| crystal | symmetry | system | expt. | theory | remark | result |
|---|---|---|---|---|---|---|
| Sc2TiNbN4 | P2/m, #10 | - | - | r²SCAN | - | reflectance dip wavelength 400 nm; R_min at the reflectivity dip 16 % |
| Hg4GeS6 | Cc, #9 | - | - | r2SCAN+rVV10 | - | 5d orbital population per Hg atom (occupied states) 9.9; barycentre of the filled part of the Hg 5d band referenced to the valence band edge Ev -6.19 eV; 4s orbital population per Ge atom (occupied states) 1.2; barycentre of the filled part of the Ge 4s band referenced to the valence band edge Ev -10.32 eV; 4p orbital population per Ge atom (occupied states) 2.3; 3p orbital population per S atom (occupied states) 4.8 |
| Li2GeSeS2 | Cmc21, #36 | - | - | r²SCAN | - | energy separation between the two highest valence bands 0.11 eV |
| CaHf(BO3)2 | R-3, #148 | electrons as charge carriers | - | r2SCAN + spin-orbit coupling | - | highest power factor normalised by the relaxation time at 300 K 15 ×10¹⁰ W/(m K² s); highest power factor normalised by the relaxation time at 600 K 27 ×10¹⁰ W/(m K² s); highest power factor normalised by the relaxation time at 900 K 29 ×10¹⁰ W/(m K² s) |
| SrMgAgGe2 | I-4m2, #119 | - | - | r²SCAN | - | formation energy per atom -0.48 eV per atom |
| ordered Ge0.1875Si0.8125 | P1, #1 | - | - | r²SCAN | - | electron effective mass at 5° from the normal to the bc plane 0.28 m0; conduction-band effective mass 21° off the ac-plane normal 0.29 m0; electron effective mass along a direction 18° from [001] 0.30 m0 |
| FeMoF6 | Imma, #74 | (121) surface plane | - | r2SCAN+U | - | surface energy per unit area 0.54 J/m2 |
| YCo3Sn2 | P6/mmm, #191 | - | - | r²SCAN | metallic, and in good metals electrons carry most of the heat | bulk-to-shear modulus ratio 1.63; longitudinal speed of sound 5.10 km s⁻¹; transverse speed of sound 2.96 km s⁻¹; vm 3.29 km s⁻¹; Debye characteristic temperature 377 K; minimum lattice thermal conductivity 0.91 W/m-K |
| Ni2MnGeO6 | P1, #1 | - | - | r2SCAN+U | - | atomic volume 10.4 Å³ per atom |
| K3MnCrO8 | R3m | P on Cr's site, in equilibrium with the phases into which the crystal would decompose | - | r2SCAN with HSE06 band edges | further charges may be stable | defect formation enthalpy with the Fermi energy at midgap 0.69 eV |
| C9H8ClNO3 | P-1, #2 | - | - | r2SCAN+rVV10 | - | CBM effective mass 5.70 m0 |
| Heusler Au2HfIn | - | - | - | PBEsol + spin-orbit coupling | - | λe-ph 0.51; relative contribution of the three lowest phonon branches to λ 60 %; superconducting transition temperature 0.50 K; superconducting Tc from anisotropic theory 0.50 K; superconducting transition temperature from the McMillan formula 0.58 K; superconducting transition temperature from the Allen–Dynes formula 0.59 K |
| CaPd7 | Fm-3m, #225 | - | - | GFN1-xTB (tight binding) | - | modulus of rigidity (Hill average) 37.05 GPa; isotropic Young's modulus in the Voigt–Reuss–Hill (VRH) scheme 102.1 GPa; elastic stiffness constant C11 167.4 GPa; elastic stiffness constant C12 126.2 GPa; elastic stiffness constant C44 54.88 GPa; VRH Poisson's ratio 0.378 |
| InGaSeTe | P63mc, #186 | freestanding sheet, 3L | - | HSE06+D3 | - | cleaving energy 0.20 J/m2 |
| Cu2InAlTe4 | I-4 | Nd on In's site, in the growth that favours it most | - | r2SCAN+rVV10 with HSE06 band edges | - | ΔEf(q = 0) with the Fermi energy at the VBM 1.66 eV; ΔEf(q = -1) with the Fermi energy at the VBM 3.42 eV; ΔEf(q = -2) with the Fermi energy at the VBM 4.77 eV |
| Y2PuN3 | C2/m | - | - | HSE | - | calculated bandgap 0.00 eV |
| HgIn4P4S | R3m, #160 | point defect N_S | - | r2SCAN+rVV10 with HSE06 band edges | - | acceptor ionization energy (−/0) 0.04 eV; trap depth Ec − Et (−/0) 1.13 eV |
| Pt2ZrAl | P63/mmc, #194 | - | - | r²SCAN | - | average interband contribution to Im(ε) in the 800–2500 nm range 14 |
| Lu2CCl2 in bilayer form | - | - | - | r2SCAN+rVV10 | - | work of separation W_sep 0.240 J/m2; tangential stiffness 11.8 GPa/nm; spacing between the closest atomic planes of the two layers 3.02 Å |
| CuAu-I ordered In0.5Ga0.5As | P-4m2, #115 | - | In0.5Ga0.5As (alloy): band gap = 0.8 eV (polycrystal, 100 K, direct, n = 5e16 to 2.5e18 cm-3, photoconductivity) | HSE | - | calculated bandgap 0.63 eV |
| LiYbAlCl6 | P-31c | - | - | r²SCAN | - | CBM effective mass 1.20 m0 |
| Mn2AuGa | P4/mmm, #123 | - | - | r²SCAN | metallic, and in good metals electrons carry most of the heat | bulk-to-shear modulus ratio 2.14; longitudinal speed of sound 4.13 km s⁻¹; transverse speed of sound 2.21 km s⁻¹; vm 2.47 km s⁻¹; Debye characteristic temperature 295 K; minimum lattice thermal conductivity 0.77 W/m-K |
| LiAg2TaSe4 | I-4 | -4.5% uniaxial strain along [100] | - | GGA-PBEsol | doubtful | hole effective mass (harmonic mean over directions) 1.479 m0 |
| TiN(100)/ZnSe2(100) interface | - | - | - | r2SCAN+rVV10 | - | shortest nearest-neighbour distance across the interface 2.50 Å; interface dipole -1.40 eV |
| CaNiAgSi2 | I-4m2, #119 | lattice fixed to that of CaNiCuSi2 | - | PET-OMat-S (machine-learned potential) | - | lowest zone-center optical phonon frequency (negative if imaginary) 130.3 1/cm |
| Cd5Hg2Te7 | R3m | - | - | r2SCAN+D4 | doubtful: it includes the strain energy of another functional's geometry | formation energy per atom -0.43 eV per atom |
| LuThPd2 | Amm2 | - | - | r²SCAN | - | real part ε1 of the complex permittivity for 633 nm light -0.72; imaginary part of the dielectric constant at a wavelength of 633 nm 13 |
| SrLiSn | P-6m2 | - | - | DFT-LDA | doubtful | mean Fermi speed 7.108 10⁵ m/s |
| Rh2FeSi | Cmcm, #63 | - | - | r²SCAN | - | μ_Rh 0.40 Bohr magnetons; μ_Fe 3.38 Bohr magnetons |
| CdAl2SnAs4 | I-4 | (121) surface | - | r²SCAN | - | surface energy per unit area 0.74 J/m2 |
| MgGa2 | I4/mmm, #139 | - | - | PET-OMat-S (machine-learned potential) | - | elastic stiffness constant C44 6.47 GPa; VRH Poisson's ratio 0.443; speed of sound (longitudinal, polycrystalline) 3.186 km s⁻¹; vt (polycrystal) 1.021 km s⁻¹; Debye temperature from elastic constants 128.9 K |
| TbIrSi | Pnma, #62 | - | - | r²SCAN | - | volume-normalised absorption cross-section of a small spherical particle in water over 400–700 nm 12 μm²/μm³; volume-normalised absorption cross-section of a small spherical particle in water over 700–1350 nm 5.5 μm²/μm³ |